amorphous Hf94Mg6 oxide | r2SCAN+rVV10 (remark: a learned potential made the glass; this method failed its lab check; its conductivities tend to be low) | thermal conductivity (Allen-Feldman, 100 K) 0.411 W/mK | thermal conductivity (Allen-Feldman, 150 K) 0.569 W/mK | thermal conductivity (Allen-Feldman, 200 K) 0.689 W/mK | thermal conductivity (Allen-Feldman, 250 K) 0.778 W/mK | thermal conductivity (Allen-Feldman, 400 K) 0.920 W/mK | thermal conductivity (Allen-Feldman, 500 K) 0.964 W/mK
monoclinic Tl2PbPaBr8 (space group P2/m) | HSE06 | calculated VBM–CBM gap 3.2 eV
tetragonal Ag2BeGeS4 (space group I-4), S monovacancy (V_{S}) | DD-RSH-CAM | transition level (+2/0) above E_v 0.86 eV | transition level (+2/0) below E_c 2.29 eV
tetragonal V2SbO6 (space group P4_2nm) | r2SCAN+U | magnetic moment 0.0 μB/atom
NiRhAs (space group P4/nmm) | r2SCAN | square root of the per-axis mean-square displacement (MSD) of Ni at 0 K 0.040 Å | square root of the per-axis mean-square displacement (MSD) of Rh at 0 K 0.037 Å | square root of the per-axis mean-square displacement (MSD) of As at 0 K 0.036 Å
AgCu2AuSn2 (space group I4mm), +1.8% shear strain between [110] and [001] | HSE06 | calculated VBM–CBM gap 0.0 eV
a-Hf0.39Al0.36Ti0.25O1.82 | r2SCAN+rVV10 (remark: a learned potential made the glass) | density 6.28 g cm⁻³
rhombohedral Cr3RhS6 (space group R-3) | r2SCAN | nearest-neighbour Cr–S distance 2.36 Å | nearest-neighbour Rh–S distance 2.39 Å
monoclinic Ca2In4SiGe3 (space group Cm) | PBEsol | mean Ge–neighbor distance (7 nearest neighbors) 2.887 Å | mean Si–neighbor distance (7 nearest neighbors) 2.869 Å
monoclinic Tl2BiSbTe4 (space group P2/m) | r2SCAN+rVV10 | number of electrons in occupied 6s states per Tl atom 1.9 | centroid of the occupied Tl 6s PDOS (E_VBM = 0) -5.26 eV | number of electrons in occupied 6p states per Tl atom 1.2 | number of electrons in occupied 6s states per Bi atom 2.0 | centroid of the occupied Bi 6s PDOS (E_VBM = 0) -11.06 eV | number of electrons in occupied 6p states per Bi atom 2.6
AgMg2GaS4 (space group I-42m) | r2SCAN | average partial charge on silver by Bader partitioning 0.41 e | average partial charge on magnesium by Bader partitioning 1.68 e | average partial charge on gallium by Bader partitioning 1.34 e | average partial charge on sulfur by Bader partitioning -1.28 e
HfPt3/InGaP2(001) metal-semiconductor junction | r2SCAN | interface energy 1.08 J m⁻²
monoclinic La2Si2O7 (space group C2/m), Al substitutional on Si (Al_{Si}), in the growth that favours it most | r2SCAN with HSE06 band edges | formation energy (E_F = E_g/2) 0.29 eV
cubic Bi4Ge3O12 (space group I-43d) | r2SCAN | Pugh's ductility index (B/G) 1.27 | v_l 4.08 km/s | transverse elastic wave velocity v_t 2.53 km/s | average sound velocity 2.79 km/s | Debye temperature (Θ_D) 334 K | theoretical minimum κ_L 0.82 W/mK
tetragonal BaSrCuO2Se (space group I4/mmm) | r2SCAN+rVV10 | near-Fermi-level density of states (DOS, window half-width ≈ 0.4 eV) 0.310 states/eV per atom | mixing energy relative to Ba2CuO2Se and Sr2CuO2Se in the P4/mmm structure 16.76 meV per atom
tetragonal Fe2WCSn (space group P4/mmm), on the lattice of Fe2CrCSn | HSE06 | calculated VBM–CBM gap 0.0 eV